1. orthorhombic Cu₂VO₅ [Pnnm, orthorhombic]: r2SCAN+U E_form -1.34 eV per atom
2. orthorhombic SrIn₃Ga₂ [Immm, orthorhombic]: r2SCAN E_form -0.28 eV per atom
3. monoclinic La₂PdAg [P2₁/m, monoclinic]: r2SCAN E_form -0.54 eV per atom
4. triclinic K₄H₄TeS₃ [P1, triclinic]: PBEsol E_form -0.60 eV per atom